Q: What does r2SCAN+rVV10 give for RbFe2Se3 (Cmcm, #63)?
A: The lattice vibrational entropy at 50 K is 42.0 J/(mol K), the lattice vibrational entropy at 100 K is 99.0 J/(mol K), the lattice vibrational entropy at 200 K is 181.8 J/(mol K), the lattice vibrational entropy at 298 K is 237.0 J/(mol K), the lattice vibrational entropy at 600 K is 338.4 J/(mol K) and the lattice vibrational entropy at 1000 K is 414.0 J/(mol K).

Q: What does r2SCAN meta-GGA give for Sc3SnC (Pm-3m)?
A: The lattice vibrational entropy at 50 K is 7.5 J/(mol K), the lattice vibrational entropy at 100 K is 34.5 J/(mol K), the lattice vibrational entropy at 200 K is 87.5 J/(mol K), the lattice vibrational entropy at 298 K is 127.5 J/(mol K), the lattice vibrational entropy at 600 K is 208.0 J/(mol K) and the lattice vibrational entropy at 1000 K is 270.0 J/(mol K).

Task: estimate the r2SCAN+U result for MnRhTeO6 (P-31c, #163).
Answer: lattice vibrational entropy at 50 K 8.1 J/(mol K), lattice vibrational entropy at 100 K 34.2 J/(mol K), lattice vibrational entropy at 200 K 99.0 J/(mol K), lattice vibrational entropy at 298 K 159.3 J/(mol K), lattice vibrational entropy at 600 K 292.5 J/(mol K) and lattice vibrational entropy at 1000 K 401.4 J/(mol K)

Q: What does r2SCAN+U give for NiTa2O6 (P321, #150)?
A: The lattice vibrational entropy at 50 K is 9.0 J/(mol K), the lattice vibrational entropy at 100 K is 36.0 J/(mol K), the lattice vibrational entropy at 200 K is 102.6 J/(mol K), the lattice vibrational entropy at 298 K is 162.9 J/(mol K), the lattice vibrational entropy at 600 K is 296.1 J/(mol K) and the lattice vibrational entropy at 1000 K is 405.0 J/(mol K).

Q: What does r2SCAN meta-GGA give for Pm2O3 (P-3m1, #164)?
A: The lattice vibrational entropy at 50 K is 10.5 J/(mol K), the lattice vibrational entropy at 100 K is 34.5 J/(mol K), the lattice vibrational entropy at 200 K is 82.5 J/(mol K), the lattice vibrational entropy at 298 K is 120.5 J/(mol K), the lattice vibrational entropy at 600 K is 199.5 J/(mol K) and the lattice vibrational entropy at 1000 K is 261.0 J/(mol K).

Task: estimate the r2SCAN meta-GGA result for ZnAl2Se2S2 (C2).
Answer: lattice vibrational entropy at 50 K 20.3 J/(mol K), lattice vibrational entropy at 100 K 63.0 J/(mol K), lattice vibrational entropy at 200 K 140.7 J/(mol K), lattice vibrational entropy at 298 K 198.8 J/(mol K), lattice vibrational entropy at 600 K 312.9 J/(mol K) and lattice vibrational entropy at 1000 K 400.4 J/(mol K)

Task: estimate the r2SCAN meta-GGA result for Mg6Ni16As7 (Fm-3m).
Answer: lattice vibrational entropy at 50 K 61 J/(mol K), lattice vibrational entropy at 100 K 261 J/(mol K), lattice vibrational entropy at 200 K 632 J/(mol K), lattice vibrational entropy at 298 K 890 J/(mol K), lattice vibrational entropy at 600 K 1378 J/(mol K) and lattice vibrational entropy at 1000 K 1743 J/(mol K)

Q: What does r2SCAN meta-GGA give for KPt2S3 (R-3m, #166)?
A: The lattice vibrational entropy at 50 K is 27.6 J/(mol K), the lattice vibrational entropy at 100 K is 69.0 J/(mol K), the lattice vibrational entropy at 200 K is 139.8 J/(mol K), the lattice vibrational entropy at 298 K is 190.8 J/(mol K), the lattice vibrational entropy at 600 K is 289.8 J/(mol K) and the lattice vibrational entropy at 1000 K is 364.8 J/(mol K).

Task: estimate the r2SCAN meta-GGA result for B19 VPt.
Answer: lattice vibrational entropy at 50 K 4.8 J/(mol K), lattice vibrational entropy at 100 K 19.2 J/(mol K), lattice vibrational entropy at 200 K 45.2 J/(mol K), lattice vibrational entropy at 298 K 63.4 J/(mol K), lattice vibrational entropy at 600 K 97.0 J/(mol K) and lattice vibrational entropy at 1000 K 122.2 J/(mol K)

Task: estimate the r2SCAN+U+rVV10 result for alpha-VTeO4 (P21/c).
Answer: lattice vibrational entropy at 50 K 9.6 J/(mol K), lattice vibrational entropy at 100 K 31.2 J/(mol K), lattice vibrational entropy at 200 K 77.4 J/(mol K), lattice vibrational entropy at 298 K 117.0 J/(mol K), lattice vibrational entropy at 600 K 204.6 J/(mol K) and lattice vibrational entropy at 1000 K 276.6 J/(mol K)

Task: estimate the r2SCAN+rVV10 result for PtAsS4 (C2/m).
Answer: lattice vibrational entropy at 50 K 13.8 J/(mol K), lattice vibrational entropy at 100 K 46.2 J/(mol K), lattice vibrational entropy at 200 K 113.4 J/(mol K), lattice vibrational entropy at 298 K 164.4 J/(mol K), lattice vibrational entropy at 600 K 263.4 J/(mol K) and lattice vibrational entropy at 1000 K 338.4 J/(mol K)

Task: estimate the r2SCAN+rVV10 result for Cs2MoSe4 (Pnma).
Answer: lattice vibrational entropy at 50 K 81.2 J/(mol K), lattice vibrational entropy at 100 K 163.1 J/(mol K), lattice vibrational entropy at 200 K 265.3 J/(mol K), lattice vibrational entropy at 298 K 330.4 J/(mol K), lattice vibrational entropy at 600 K 448.7 J/(mol K) and lattice vibrational entropy at 1000 K 537.6 J/(mol K)

Task: estimate the r2SCAN meta-GGA result for Ba3Cu3Sc4O12 (I4/mcm, #140).
Answer: lattice vibrational entropy at 50 K 42 J/(mol K), lattice vibrational entropy at 100 K 139 J/(mol K), lattice vibrational entropy at 200 K 337 J/(mol K), lattice vibrational entropy at 298 K 502 J/(mol K), lattice vibrational entropy at 600 K 845 J/(mol K) and lattice vibrational entropy at 1000 K 1115 J/(mol K)

Task: estimate the r2SCAN meta-GGA result for cubic BAs (F-43m).
Answer: lattice vibrational entropy at 50 K 1.0 J/(mol K), lattice vibrational entropy at 100 K 6.2 J/(mol K), lattice vibrational entropy at 200 K 19.0 J/(mol K), lattice vibrational entropy at 298 K 30.8 J/(mol K), lattice vibrational entropy at 600 K 58.8 J/(mol K) and lattice vibrational entropy at 1000 K 82.6 J/(mol K)
In experiments on it, the standard entropy is 31.5 J/(mol K) (298 K).

Q: What does r2SCAN meta-GGA give for Zr3Al2 (P4_2/mnm, #136)?
A: The lattice vibrational entropy at 50 K is 13.5 J/(mol K), the lattice vibrational entropy at 100 K is 48.0 J/(mol K), the lattice vibrational entropy at 200 K is 110.0 J/(mol K), the lattice vibrational entropy at 298 K is 153.5 J/(mol K), the lattice vibrational entropy at 600 K is 237.0 J/(mol K) and the lattice vibrational entropy at 1000 K is 300.0 J/(mol K).

Q: What does r2SCAN meta-GGA give for perovskite NdScO3?
A: The lattice vibrational entropy at 50 K is 6.5 J/(mol K), the lattice vibrational entropy at 100 K is 24.5 J/(mol K), the lattice vibrational entropy at 200 K is 66.0 J/(mol K), the lattice vibrational entropy at 298 K is 102.5 J/(mol K), the lattice vibrational entropy at 600 K is 179.5 J/(mol K) and the lattice vibrational entropy at 1000 K is 240.5 J/(mol K).

Q: What does r2SCAN+rVV10 give for CuMoTeO6 (P2_12_12, #18)?
A: The lattice vibrational entropy at 50 K is 16.2 J/(mol K), the lattice vibrational entropy at 100 K is 54.0 J/(mol K), the lattice vibrational entropy at 200 K is 130.5 J/(mol K), the lattice vibrational entropy at 298 K is 192.6 J/(mol K), the lattice vibrational entropy at 600 K is 325.8 J/(mol K) and the lattice vibrational entropy at 1000 K is 434.7 J/(mol K).

Q: What does r2SCAN meta-GGA give for LT-ZrMo2O8?
A: The lattice vibrational entropy at 50 K is 30 J/(mol K), the lattice vibrational entropy at 100 K is 80 J/(mol K), the lattice vibrational entropy at 200 K is 175 J/(mol K), the lattice vibrational entropy at 298 K is 250 J/(mol K), the lattice vibrational entropy at 600 K is 409 J/(mol K) and the lattice vibrational entropy at 1000 K is 541 J/(mol K).
In experiments on ZrMo2O8 (cubic, Pa-3), the standard entropy is 254.3 J/(mol K) (298.15 K, small chemical and phase impurities present).

Q: What does r2SCAN meta-GGA give for Ba2LaF6 (Immm, #71)?
A: The lattice vibrational entropy at 50 K is 27.9 J/(mol K), the lattice vibrational entropy at 100 K is 91.8 J/(mol K), the lattice vibrational entropy at 200 K is 206.1 J/(mol K), the lattice vibrational entropy at 298 K is 286.2 J/(mol K), the lattice vibrational entropy at 600 K is 436.5 J/(mol K) and the lattice vibrational entropy at 1000 K is 549.9 J/(mol K).

Q: What does r2SCAN+rVV10 give for BaTe (Pm-3m, #221)?
A: The lattice vibrational entropy at 50 K is 24.2 J/(mol K), the lattice vibrational entropy at 100 K is 52.2 J/(mol K), the lattice vibrational entropy at 200 K is 85.0 J/(mol K), the lattice vibrational entropy at 298 K is 104.6 J/(mol K), the lattice vibrational entropy at 600 K is 139.2 J/(mol K) and the lattice vibrational entropy at 1000 K is 164.8 J/(mol K).
Measurements on BaTe (Fm-3m) find a standard entropy of 99.6 J/(mol K) (298 K).

Q: What does r2SCAN meta-GGA give for Mg7Si2O8(OH)6 (P6_3, #173)?
A: The lattice vibrational entropy at 50 K is 6 J/(mol K), the lattice vibrational entropy at 100 K is 52 J/(mol K), the lattice vibrational entropy at 200 K is 203 J/(mol K), the lattice vibrational entropy at 298 K is 354 J/(mol K), the lattice vibrational entropy at 600 K is 719 J/(mol K) and the lattice vibrational entropy at 1000 K is 1035 J/(mol K).

Q: What does r2SCAN+U give for MnScIrO6 (P-31c, #163)?
A: The lattice vibrational entropy at 50 K is 6.3 J/(mol K), the lattice vibrational entropy at 100 K is 29.7 J/(mol K), the lattice vibrational entropy at 200 K is 93.6 J/(mol K), the lattice vibrational entropy at 298 K is 153.9 J/(mol K), the lattice vibrational entropy at 600 K is 288.9 J/(mol K) and the lattice vibrational entropy at 1000 K is 397.8 J/(mol K).

Q: What does r2SCAN meta-GGA give for Rb3Sn2(SO4)2Cl3 (C2/m, #12)?
A: The lattice vibrational entropy at 50 K is 104 J/(mol K), the lattice vibrational entropy at 100 K is 241 J/(mol K), the lattice vibrational entropy at 200 K is 432 J/(mol K), the lattice vibrational entropy at 298 K is 563 J/(mol K), the lattice vibrational entropy at 600 K is 830 J/(mol K) and the lattice vibrational entropy at 1000 K is 1044 J/(mol K).

Task: estimate the r2SCAN+rVV10 result for MgTe (P42/mnm).
Answer: lattice vibrational entropy at 50 K 15.0 J/(mol K), lattice vibrational entropy at 100 K 32.6 J/(mol K), lattice vibrational entropy at 200 K 59.4 J/(mol K), lattice vibrational entropy at 298 K 77.6 J/(mol K), lattice vibrational entropy at 600 K 111.2 J/(mol K) and lattice vibrational entropy at 1000 K 136.6 J/(mol K)
In experiments on MgTe (hexagonal, P63mc), the standard entropy is 74.5 J/(mol K) (298 K).

Q: What does r2SCAN meta-GGA give for BaYF5 (C2/c, #15)?
A: The lattice vibrational entropy at 50 K is 14.7 J/(mol K), the lattice vibrational entropy at 100 K is 52.5 J/(mol K), the lattice vibrational entropy at 200 K is 129.5 J/(mol K), the lattice vibrational entropy at 298 K is 187.6 J/(mol K), the lattice vibrational entropy at 600 K is 302.4 J/(mol K) and the lattice vibrational entropy at 1000 K is 389.9 J/(mol K).

Q: What does r2SCAN meta-GGA give for K2Zr(BO3)2 (R-3m, #166)?
A: The lattice vibrational entropy at 50 K is 14 J/(mol K), the lattice vibrational entropy at 100 K is 56 J/(mol K), the lattice vibrational entropy at 200 K is 141 J/(mol K), the lattice vibrational entropy at 298 K is 209 J/(mol K), the lattice vibrational entropy at 600 K is 359 J/(mol K) and the lattice vibrational entropy at 1000 K is 486 J/(mol K).

Q: What does r2SCAN meta-GGA give for full-Heusler Fe2TiGe (Fm-3m)?
A: The lattice vibrational entropy at 50 K is 2.0 J/(mol K), the lattice vibrational entropy at 100 K is 16.8 J/(mol K), the lattice vibrational entropy at 200 K is 57.6 J/(mol K), the lattice vibrational entropy at 298 K is 90.4 J/(mol K), the lattice vibrational entropy at 600 K is 155.6 J/(mol K) and the lattice vibrational entropy at 1000 K is 205.6 J/(mol K).

Q: What does r2SCAN meta-GGA give for rock-salt NaCl?
A: The lattice vibrational entropy at 50 K is 6.2 J/(mol K), the lattice vibrational entropy at 100 K is 23.4 J/(mol K), the lattice vibrational entropy at 200 K is 51.4 J/(mol K), the lattice vibrational entropy at 298 K is 70.0 J/(mol K), the lattice vibrational entropy at 600 K is 104.2 J/(mol K) and the lattice vibrational entropy at 1000 K is 129.4 J/(mol K).
Experimentally, it has a standard entropy of 72.13 J/(mol K) (298.15 K).

Task: estimate the r2SCAN meta-GGA result for Li6Zr2O7 (C2/c).
Answer: lattice vibrational entropy at 50 K 9 J/(mol K), lattice vibrational entropy at 100 K 45 J/(mol K), lattice vibrational entropy at 200 K 152 J/(mol K), lattice vibrational entropy at 298 K 252 J/(mol K), lattice vibrational entropy at 600 K 477 J/(mol K) and lattice vibrational entropy at 1000 K 658 J/(mol K)

Task: estimate the r2SCAN+rVV10 result for tolbachite (CuCl2) (C2/m, #12).
Answer: lattice vibrational entropy at 50 K 13.5 J/(mol K), lattice vibrational entropy at 100 K 37.2 J/(mol K), lattice vibrational entropy at 200 K 75.6 J/(mol K), lattice vibrational entropy at 298 K 102.3 J/(mol K), lattice vibrational entropy at 600 K 152.7 J/(mol K) and lattice vibrational entropy at 1000 K 190.5 J/(mol K)
Experiment gives it a standard entropy of 108 J/(mol K) (monoclinic).

Q: What does r2SCAN meta-GGA give for double perovskite Sr2TbRuO6?
A: The lattice vibrational entropy at 50 K is 18 J/(mol K), the lattice vibrational entropy at 100 K is 66 J/(mol K), the lattice vibrational entropy at 200 K is 160 J/(mol K), the lattice vibrational entropy at 298 K is 234 J/(mol K), the lattice vibrational entropy at 600 K is 390 J/(mol K) and the lattice vibrational entropy at 1000 K is 513 J/(mol K).

Task: estimate the r2SCAN meta-GGA result for BaSc2(P2O7)2 (P-1, #2).
Answer: lattice vibrational entropy at 50 K 29 J/(mol K), lattice vibrational entropy at 100 K 94 J/(mol K), lattice vibrational entropy at 200 K 233 J/(mol K), lattice vibrational entropy at 298 K 353 J/(mol K), lattice vibrational entropy at 600 K 630 J/(mol K) and lattice vibrational entropy at 1000 K 872 J/(mol K)